Simulation summary

| crystal | space group | method | remark | result |
|---|---|---|---|---|
| AgHg2AlSe2S2 | Cm | MS0 | - | unit cell volume 405.8 Å³; number of atoms in the cell 16 |
| cubic ZrBaO$_3$ | - | DFT-LDA | - | volume of the conventional unit cell 71.64 Å³; number of atoms in the cell 5 |
| Al$_2$GaTl$_2$N$_5$ | #119 | PET-OMAD-S+D3(BJ) (machine-learned potential) | - | unit cell volume 256.6 Å³; number of formula units Z 2; volume per atom 12.83 Å³ |
| Ga$_3$V | #223 | r2SCAN+rVV10 | not the ground state; doubtful | volume of the conventional unit cell 126.9 Å³; number of atoms in the cell 8 |
| Al$_5$Ni$_2$Ta | #139 | DFT (PBEsol) | - | unit cell volume (Z = 2) 219.1 Å³ |
| Al$_2$Ga$_3$Sb$_5$ | #160 | DFT (PBEsol) | - | unit cell volume (hexagonal axes) 866.5 Å³; number of formula units Z 3; volume per atom 28.88 Å³ |
| Ni$_3$CoFe$_3$ | #160 | DFT (PBEsol) | - | volume of the conventional unit cell (hexagonal axes) 225.5 Å³; number of formula units Z 3 |
| NiMg$_2$Lu | #63 | r2SCAN meta-GGA | - | cell volume V 331.2 Å³; number of formula units Z 4 |
| ZnMn$_2$S$_3$ | #71 | DFT (PBEsol) | not the ground state | cell volume V (12 atoms) 185.9 Å³ |
| InSc$_2$S$_4$ | #12 | r2SCANh | - | unit cell volume 633.6 Å³; number of formula units Z 4; volume per atom 22.63 Å³ |
| ScKBr$_4$ | #14 | HSE06 hybrid DFT | - | unit-cell volume (24 atoms) 849.4 Å³ |
| Sc$_5$S$_6$ | #163 | r2SCAN+rVV10 | - | unit cell volume (Z = 2) 427.9 Å³ |